K3Na3PbCl8 (R-3m); DFT-HSE06; computed least direct gap: 5.27 eV; computed band gap with spin-orbit coupling: 4.43 eV; computed least direct gap with spin-orbit coupling: 4.65 eV
Mg2InCr3S8 (R-3m); DFT-HSE06; computed least direct gap: 2.74 eV; computed band gap with spin-orbit coupling: 2.68 eV